[DFT-LDA] monoclinic ordered Cu2Zn0.5Cd0.5GeSSe3 [Cm]: cell volume = 676.1 Å³, number of atoms in the cell = 32
[PET-OMat-S (machine-learned potential)] trigonal CrN2W [P3m1]: cell volume (Z = 2) = 74.97 Å³
[DFT-LDA] NiAs-type magnesium selenide [P6_3/mmc]: cell volume (4 atoms) = 78.87 Å³
[PBEsol+D3(BJ)] LiGa [Fd-3m]: cell volume (Z = 8) = 224.8 Å³
[CHGNet 0.3.0+D3(BJ) (machine-learned potential)] monoclinic C20H8Cl4N2 [P2_1/c]: cell volume (Z = 2) = 783.2 Å³
[r2SCAN meta-GGA] orthorhombic Na2Sn3 [Fdd2]: cell volume = 1165 Å³, number of atoms in the cell = 40, volume per atom = 29.13 Å³
[r2SCAN meta-GGA] Th3SiBi2 [Fddd]: cell volume (96 atoms) = 3063 Å³
[r2SCAN meta-GGA] trigonal Au2CaPb2Sc [P-3m1]: cell volume (Z = 1) = 146.2 Å³
[r2SCAN meta-GGA] cubic Ga2Ni6Sm3 [Im-3m]: cell volume = 711.0 Å³, number of atoms in the cell = 44
[r2SCAN meta-GGA] Sm3Ni6Sb5 [Pmmn]: cell volume = 535.1 Å³, number of formula units Z = 2
[PET-OMAD-S (machine-learned potential)] monoclinic Al2BGa3P6 [Cm]: cell volume = 444.3 Å³, number of formula units Z = 2, volume per atom = 18.51 Å³
[DFT (PBEsol)] ZrGa2In [P4/mmm]: cell volume (Z = 1) = 73.89 Å³, volume per atom = 18.47 Å³
[DFT (PBEsol)] PtCuO4 [I41md]: cell volume (24 atoms) = 244.4 Å³
[r2SCAN meta-GGA] triclinic Ag2S3SeSnZn [P1]: cell volume (Z = 1) = 190.1 Å³, volume per atom = 23.76 Å³
[r2SCAN meta-GGA] hexagonal BaMgOPo [P6_3mc]: cell volume = 228.7 Å³, number of atoms in the cell = 8
[r2SCAN+rVV10] monoclinic ordered Al0.5Ga0.5PO4 [C2]: cell volume (24 atoms) = 322.5 Å³
[HSE06 hybrid DFT] Lu2HfN3 [P-3m1]: cell volume = 75.93 Å³, number of atoms in the cell = 6
[SevenNet-0 (machine-learned potential)] rhombohedral HfO6PbTi2 [R32]: cell volume (hexagonal axes) = 360.3 Å³, number of formula units Z = 3
[HSE06 hybrid DFT] zinc-blende gallium monophosphide [F-43m]: cell volume = 163.4 Å³, number of formula units Z = 4
[SevenNet-l3i5 (machine-learned potential)] orthorhombic La2O4SeTeY2 [Amm2]: cell volume = 406.8 Å³, number of atoms in the cell = 20, volume per atom = 20.34 Å³
[r2SCAN meta-GGA] orthorhombic AuCu3Sr4 [Pmm2]: cell volume = 229.0 Å³, number of formula units Z = 1
[HSE03] Re4CoNiSn6 [Immm]: cell volume = 460.0 Å³, number of formula units Z = 2
[r2SCAN meta-GGA] HfFeCu2 [R3m]: cell volume (hexagonal axes, Z = 9) = 504.0 Å³
[r2SCAN meta-GGA] orthorhombic Ge4Ni7Y3 [Immm]: cell volume = 426.7 Å³, number of formula units Z = 2